Computed values

| formula | theory | remark | result |
|---|---|---|---|
| an amorphous solid of 61.0% B2O3, 30.0% BaO, 9.0% Al2O3 by moles | r2SCAN+rVV10 | a learned potential made the glass | harmonic heat capacity (100 K) 0.258 J/(g K); harmonic heat capacity (150 K) 0.360 J/(g K); harmonic heat capacity (200 K) 0.448 J/(g K); harmonic heat capacity (250 K) 0.526 J/(g K); harmonic heat capacity (300 K) 0.594 J/(g K); harmonic heat capacity (400 K) 0.704 J/(g K) |
| amorphous Zr$_{75}$Ti$_{18}$Si$_{7}$ | r²SCAN | a learned potential made the glass; some cells are partly ordered | harmonic heat capacity (100 K) 0.216 J/(g K); harmonic heat capacity (150 K) 0.262 J/(g K); harmonic heat capacity (200 K) 0.283 J/(g K); harmonic heat capacity (250 K) 0.294 J/(g K); harmonic heat capacity (300 K) 0.300 J/(g K); harmonic heat capacity (400 K) 0.307 J/(g K) |
| amorphous Ni$_{67}$W$_{17}$Zr$_{16}$ | r²SCAN | a learned potential made the glass; some cells are partly ordered | harmonic heat capacity (100 K) 0.179 J/(g K); harmonic heat capacity (150 K) 0.229 J/(g K); harmonic heat capacity (200 K) 0.254 J/(g K); harmonic heat capacity (250 K) 0.266 J/(g K); harmonic heat capacity (300 K) 0.274 J/(g K); harmonic heat capacity (400 K) 0.282 J/(g K) |
| amorphous Co$_{63}$Ti$_{14}$Ta$_{12}$Fe$_{11}$ | r²SCAN | a learned potential made the glass; some cells are partly ordered | harmonic heat capacity (500 K) 0.338 J/(g K); harmonic heat capacity (600 K) 0.341 J/(g K) |
| amorphous B53C26H16Si5 at 2.004 g/cm³ | r2SCAN+rVV10 | a learned potential made the glass | harmonic heat capacity (100 K) 0.205 J/(g K); harmonic heat capacity (150 K) 0.425 J/(g K); harmonic heat capacity (200 K) 0.662 J/(g K); harmonic heat capacity (250 K) 0.889 J/(g K); harmonic heat capacity (300 K) 1.09 J/(g K); harmonic heat capacity (400 K) 1.41 J/(g K) |
| amorphous Fe77B16Si7 | r²SCAN | a learned potential made the glass | harmonic heat capacity (500 K) 0.504 J/(g K); harmonic heat capacity (600 K) 0.513 J/(g K) |
| amorphous Si$_{44}$N$_{23}$H$_{33}$ (at.%, ρ = 2.417 g/cm³) | r2SCAN+rVV10 | a learned potential made the glass | harmonic heat capacity (500 K) 1.12 J/(g K); harmonic heat capacity (600 K) 1.21 J/(g K) |
| amorphous B30Y26Zr24Si20 oxide | r2SCAN+rVV10 | a learned potential made the glass | harmonic heat capacity (500 K) 0.684 J/(g K); harmonic heat capacity (600 K) 0.719 J/(g K) |
| amorphous Sb50Se50 | r2SCAN+rVV10 | a learned potential made the glass | harmonic heat capacity (500 K) 0.246 J/(g K); harmonic heat capacity (600 K) 0.247 J/(g K) |
| amorphous Co63Ti14Ta12B11 | r²SCAN | a learned potential made the glass | harmonic heat capacity (500 K) 0.358 J/(g K); harmonic heat capacity (600 K) 0.362 J/(g K) |
| amorphous Al61P25Si14 oxide | r2SCAN+rVV10 | a learned potential made the glass | harmonic heat capacity (500 K) 0.982 J/(g K); harmonic heat capacity (600 K) 1.04 J/(g K) |
| amorphous Ta76Nb24 oxide | r2SCAN+rVV10 | a learned potential made the glass | harmonic heat capacity (500 K) 0.384 J/(g K); harmonic heat capacity (600 K) 0.398 J/(g K) |
| amorphous Ge$_{12}$Sb$_{19}$Te$_{28}$Se$_{41}$ | r2SCAN+rVV10 | a learned potential made the glass | harmonic heat capacity (500 K) 0.246 J/(g K); harmonic heat capacity (600 K) 0.247 J/(g K) |
| amorphous Fe$_{84}$Co$_{5}$B$_{11}$ | r²SCAN | a learned potential made the glass | harmonic heat capacity (100 K) 0.237 J/(g K); harmonic heat capacity (150 K) 0.330 J/(g K); harmonic heat capacity (200 K) 0.383 J/(g K); harmonic heat capacity (250 K) 0.414 J/(g K); harmonic heat capacity (300 K) 0.434 J/(g K); harmonic heat capacity (400 K) 0.456 J/(g K) |
| amorphous Ge$_{26}$Te$_{18}$Se$_{56}$ | r2SCAN+rVV10 | a learned potential made the glass | harmonic heat capacity (500 K) 0.284 J/(g K); harmonic heat capacity (600 K) 0.286 J/(g K) |
| amorphous (ZrO$_{2}$)$_{0.52}$(HfO$_{2}$)$_{0.35}$(Ta$_{2}$O$_{5}$)$_{0.13}$ | r2SCAN+rVV10 | a learned potential made the glass | harmonic heat capacity (100 K) 0.137 J/(g K); harmonic heat capacity (150 K) 0.209 J/(g K); harmonic heat capacity (200 K) 0.265 J/(g K); harmonic heat capacity (250 K) 0.307 J/(g K); harmonic heat capacity (300 K) 0.338 J/(g K); harmonic heat capacity (400 K) 0.377 J/(g K) |
| amorphous (Ta$_{2}$O$_{5}$)$_{0.446}$(Bi$_{2}$O$_{3}$)$_{0.268}$(TiO$_{2}$)$_{0.214}$(Nb$_{2}$O$_{5}$)$_{0.071}$ | r2SCAN+rVV10 | a learned potential made the glass | harmonic heat capacity (500 K) 0.347 J/(g K); harmonic heat capacity (600 K) 0.359 J/(g K) |
| amorphous Zr73Si27 | r²SCAN | a learned potential made the glass | harmonic heat capacity (100 K) 0.202 J/(g K); harmonic heat capacity (150 K) 0.257 J/(g K); harmonic heat capacity (200 K) 0.286 J/(g K); harmonic heat capacity (250 K) 0.302 J/(g K); harmonic heat capacity (300 K) 0.311 J/(g K); harmonic heat capacity (400 K) 0.322 J/(g K) |
| amorphous (SiO$_{2}$)$_{0.684}$(Y$_{2}$O$_{3}$)$_{0.243}$(Al$_{2}$O$_{3}$)$_{0.072}$ | r2SCAN+rVV10 | a learned potential made the glass | harmonic heat capacity (500 K) 0.726 J/(g K); harmonic heat capacity (600 K) 0.763 J/(g K) |
| amorphous (TiO$_{2}$)$_{0.494}$(La$_{2}$O$_{3}$)$_{0.124}$(SiO$_{2}$)$_{0.225}$(HfO$_{2}$)$_{0.157}$ | r2SCAN+rVV10 | a learned potential made the glass | harmonic heat capacity (100 K) 0.188 J/(g K); harmonic heat capacity (150 K) 0.284 J/(g K); harmonic heat capacity (200 K) 0.360 J/(g K); harmonic heat capacity (250 K) 0.417 J/(g K); harmonic heat capacity (300 K) 0.461 J/(g K); harmonic heat capacity (400 K) 0.521 J/(g K) |
| amorphous (ZrO$_{2}$)$_{0.52}$(BaO)$_{0.33}$(HfO$_{2}$)$_{0.15}$ | r2SCAN+rVV10 | a learned potential made the glass | harmonic heat capacity (100 K) 0.169 J/(g K); harmonic heat capacity (150 K) 0.242 J/(g K); harmonic heat capacity (200 K) 0.296 J/(g K); harmonic heat capacity (250 K) 0.335 J/(g K); harmonic heat capacity (300 K) 0.362 J/(g K); harmonic heat capacity (400 K) 0.396 J/(g K) |
| amorphous P$_{14}$Se$_{86}$ | r2SCAN+rVV10 | a learned potential made the glass | harmonic heat capacity (500 K) 0.337 J/(g K); harmonic heat capacity (600 K) 0.339 J/(g K) |
| amorphous As30Se45Te25 | r2SCAN+rVV10 | a learned potential made the glass | harmonic heat capacity (500 K) 0.273 J/(g K); harmonic heat capacity (600 K) 0.274 J/(g K) |
| amorphous Ta89Al6Zr5 oxide | r2SCAN+rVV10 | a learned potential made the glass | harmonic heat capacity (500 K) 0.363 J/(g K); harmonic heat capacity (600 K) 0.377 J/(g K) |